DFT results

| Compound | Space group | Method | Constant-volume heat capacity (Cv, 50 K) [J/(mol K)] | Constant-volume heat capacity (Cv, 100 K) [J/(mol K)] | Constant-volume heat capacity (Cv, 200 K) [J/(mol K)] | Constant-volume heat capacity (Cv, 298 K) [J/(mol K)] | Constant-volume heat capacity (Cv, 600 K) [J/(mol K)] | Constant-volume heat capacity (Cv, 1000 K) [J/(mol K)] |
|---|---|---|---|---|---|---|---|---|
| monoclinic NaAu(SO4)2 | No. 14 | r²SCAN | 50 | 98 | 158 | 198 | 258 | 282 |
| melilite-type Er2Be2GeO7 | - | r²SCAN | 29 | 78 | 154 | 203 | 265 | 286 |
| Sr2Mn2O4Se | Pnma | r²SCAN | 45.9 | 95.4 | 153.9 | 183.6 | 212.4 | 219.6 |
| hexagonal SrTa4O11 | No. 182 | r²SCAN | 48 | 125 | 238 | 299 | 366 | 387 |
| monoclinic MgRuO4 | No. 14 | r²SCAN | 9.6 | 36.0 | 84.0 | 110.4 | 137.4 | 145.2 |
| orthorhombic MgZn2S3 | No. 36 | r²SCAN | 31.8 | 72.6 | 118.2 | 133.8 | 145.2 | 148.2 |
| tetragonal AgCuCdSiTe4 | No. 82 | r2SCAN+rVV10 | 92.0 | 146.4 | 180.8 | 190.4 | 196.8 | 198.4 |
| monoclinic NH4BAsO4F | No. 9 | r2SCAN+rVV10 | 22 | 58 | 115 | 150 | 211 | 247 |
| orthorhombic K3TaS4 | No. 62 | r2SCAN+rVV10 | 77.6 | 132.8 | 171.2 | 184.8 | 195.2 | 198.4 |
| orthorhombic HoPS | No. 62 | r²SCAN | 15.9 | 38.4 | 60.3 | 67.5 | 72.9 | 74.1 |
| tetragonal Cu2ZnO4 | No. 141 | r²SCAN | 20.3 | 53.9 | 102.2 | 130.2 | 161.0 | 169.4 |
| tetragonal Y3C4 | No. 128 | r²SCAN | 21.7 | 62.3 | 110.6 | 133.7 | 158.2 | 167.3 |
| tetragonal SmBi2O4Br | No. 123 | r²SCAN | 53.6 | 97.6 | 148.8 | 172.0 | 192.0 | 196.8 |
| stannite CuZn2InS4 | No. 121 | r²SCAN | 53.6 | 108.0 | 163.2 | 181.6 | 194.4 | 197.6 |
| Rb2Cu2TiS4 | P42/mcm | r²SCAN | 75.6 | 137.7 | 189.0 | 206.1 | 219.6 | 222.3 |
| tetragonal Ag4MnTe4 | No. 121 | r2SCAN+rVV10 | 122.4 | 185.4 | 213.3 | 219.6 | 223.2 | 224.1 |